Hg2Cd2O3Te (space group P4/mmm) by MACE-MPA-0 (machine-learned potential) => volume of the conventional unit cell (Z = 1) 155.2 Å³
Be5B2C2 (space group P3m1) by r2SCAN+rVV10 => unit-cell volume (Z = 1) 60.57 Å³, volume per atom 6.730 Å³
millerite (NiS) by vdW-DF3-opt2 => unit cell volume (hexagonal axes, 18 atoms) 245.0 Å³
SnHg3ZnS5 (space group R3m) by MACE-MPA-0 (machine-learned potential) => unit cell volume (hexagonal axes) 805.0 Å³, number of formula units Z 3, volume per atom 26.83 Å³
Ba5Tl5Pb (space group P-6m2) by r²SCAN => volume of the conventional unit cell 415.5 Å³, number of formula units Z 1
Y2Li2In (space group P4/mbm) by PBEsol => unit cell volume (Z = 2) 228.7 Å³, volume per atom 22.87 Å³
zincblende ZnSe (space group F-43m) by PBEsol => conventional cell volume 179.5 Å³, number of atoms in the cell 8
MnCoAl2 (space group I4/mmm) by r²SCAN => volume of the unit cell (Z = 2) 100.3 Å³
Ti3O5(OH)2 (space group C2/m) by r2SCAN+D3 => unit-cell volume (Z = 4) 547.2 Å³
Au2Ga2S3Se (space group Pm) by PET-MAD-S 1.6 (machine-learned potential) => cell volume 153.5 Å³, number of atoms in the cell 8, volume per atom 19.19 Å³
RbTiO(NO3)3 (space group P2_1) by r2SCAN+rVV10 => volume of the conventional unit cell (30 atoms) 428.1 Å³
Al3B5N5As3 (space group P3m1) by rev-vdW-DF2 => volume of the conventional unit cell (Z = 1) 179.9 Å³
Dy10TiSi9O34 (space group Cm) by r²SCAN => volume of the conventional unit cell (Z = 2) 1435 Å³
LaScB2Te6 (space group R-3) by r²SCAN => unit cell volume (hexagonal axes, Z = 3) 970.9 Å³, volume per atom 32.36 Å³
Be7Si2O11 (space group P2_1) by r²SCAN => unit cell volume 647.2 Å³, number of formula units Z 4
HfTi2N2 (space group Immm) by r²SCAN => cell volume V 123.0 Å³, number of formula units Z 2, volume per atom 12.30 Å³